Crystal & Space group & Method & Result \\
\hline
Zn$_{2}$SnS$_{4}$ & I$\bar{4}$2m, No. 121 & r2SCAN & cell volume V (14 atoms) 315.4 Å³ \\
In7P2As2Sb3 & R3m & PBEsol & cell volume V (hexagonal axes, Z = 3) 1263 Å³ \\
Ta2Rh2In & I4/mmm & r2SCAN & cell volume V (10 atoms) 168.7 Å³ \\
U$_{2}$Fe$_{2}$Ga & P4/mbm, No. 127 & PBEsol & cell volume V (10 atoms) 158.8 Å³ \\
Sr$_{4}$ZrSn$_{3}$O$_{12}$ & P4/m, No. 83 & SevenNet-0+D3(BJ) (machine-learned potential) & cell volume V (20 atoms) 273.2 Å³; volume per atom 13.66 Å³ \\
Co$_{4}$Pt$_{4}$Cu & C2/m, No. 12 & r2SCAN & cell volume V 237.8 Å³; number of atoms in the cell 18 \\
Ti$_{6}$CSe$_{2}$ & C2/m, No. 12 & PBEsol & cell volume V (Z = 2) 259.7 Å³ \\
NiRu$_{11}$O$_{48}$ & P1, No. 1 & r2SCAN+rVV10 & cell volume V 855.6 Å³; number of formula units Z 1; volume per atom 14.26 Å³ \\
PdIn$_{2}$ & Fm$\bar{3}$m, No. 225 & OFR2 & cell volume V (12 atoms) 256.8 Å³ \\
B2 YZn & Pm$\bar{3}$m, No. 221 & MACE-MPA-0 (machine-learned potential) & cell volume V (2 atoms) 45.73 Å³ \\
Al$_{7}$ZrTi$_{8}$N$_{16}$ & P$\bar{1}$, No. 2 & r2SCAN & cell volume V (32 atoms) 294.4 Å³; volume per atom 9.200 Å³ \\
AgVGe & P4/nmm, No. 129 & optPBE-vdW & cell volume V (Z = 2) 100.9 Å³ \\
Mg8GaAl2 & Immm & r2SCAN & cell volume V 459.1 Å³; number of formula units Z 2 \\
Co3PdTe8 & P2/m & r2SCAN+rVV10 & cell volume V (Z = 1) 276.5 Å³ \\
GaO & Imm2, No. 44 & SG4 & cell volume V (8 atoms) 122.9 Å³ \\
Nb3B4 & Immm & PBEsol & cell volume V 143.9 Å³; number of formula units Z 2; volume per atom 10.28 Å³ \\